Computed values

[r2SCAN+rVV10] BaPbMgTe3 (space group P21/m): mean Bader charge on barium atoms = 1.42 e, mean Bader charge on lead atoms = 0.76 e, mean Bader charge on magnesium atoms = 1.60 e, mean Bader charge on tellurium atoms = -1.26 e
[r²SCAN] monoclinic InTaO4: E_form = -2.63 eV/atom
[r²SCAN] Hf2Te (space group C2/m): single-crystal elastic constant C44 = 62.6 GPa, single-crystal elastic constant C55 = 33.0 GPa, single-crystal elastic constant C66 = 50.7 GPa, single-crystal elastic constant C15 = -6.3 GPa, single-crystal elastic constant C25 = 3.1 GPa, single-crystal elastic constant C35 = -1.1 GPa
[HSE06+D3(BJ)] molybdenum tungsten telluride MoW3Te8 (space group P-1): computed E_gap = 0.00 eV
[r2SCAN+U] MgFe2O(PO4)2 (space group Pnma): net magnetic moment μ = 0.00 Bohr magnetons per atom
[r2SCAN+rVV10] CaInP (space group Pnma): E_form = -0.83 eV/atom
[r2SCAN+rVV10 with HSE06 band edges] Cd2Sn2AsP3 (space group C2), substitutional Li impurity at the Cd site, optimal growth conditions for forming the defect: formation energy for EF in the middle of the band gap = 0.59 eV
[HSE] HoAl3(BO3)4 (space group R32), F on O's site, site 9e at 0.85 0 0.5 (remark: 4f levels left out): (-1/+1) transition level above the valence band = 5.71 eV, (-1/+1) transition level below the conduction band = 1.81 eV
[r2SCAN+SOC] hexagonal Ta2N (space group P-31m), (10-11)-oriented surface, film thickness 6.7 Å (remark: doubtful: it includes the strain energy of another functional's geometry): surface energy per unit area = 3.04 J m-2
[r²SCAN] silver aluminum tin germanide Ag2AlSn3Ge3 (space group Pmma): E_hull (compound itself excluded from the hull) = 56 meV per atom, cohesive energy Ec = 3.38 eV/atom, DOS at EF = 0.11 per eV per atom
[r²SCAN] La-Mg-Ru compound LaMg5Ru2 (space group P42/ncm): electric field gradient Vzz at La = 36.0 ×10²¹ V/m², EFG asymmetry parameter η at the La site = 0.31, La quadrupolar coupling constant CQ (absolute value) = 179 MHz, maximum lanthanum nuclear quadrupole resonance (NQR) frequency = 38.0 MHz, electric field gradient Vzz at Ru = 11.4 ×10²¹ V/m², EFG asymmetry parameter η at the Ru site = 0.72
[a symmetry test for piezoelectricity] BaSb2O(BO3)2 (space group Pnma): maximum electromechanical coupling coefficient k_t² = 0.0 %, maximum longitudinal piezoelectric strain coefficient = 0.0 pC/N, abs(d33) = 0.0 pC/N, e33,max = 0.00 C m⁻², maximum e31,f = 0.00 C m⁻², g33,max = 0.0 mV m/N